First-principles data

## Al9Ru2Ba (P6/mmm, hexagonal)
DFT (r2SCAN) results
energy of formation: -0.47 eV per atom

## ZnCdSi2P4 (I-4, tetragonal)
PET-MAD-S 1.6+D3(BJ) (machine-learned potential) results
energy of formation: -0.33 eV per atom

## ZrCaP2 (I41/amd, tetragonal)
DFT (r2SCAN) results
energy of formation: -1.41 eV per atom

## PtAu3In2 (C2/m)
DFT (r2SCAN) results
energy of formation: -0.24 eV per atom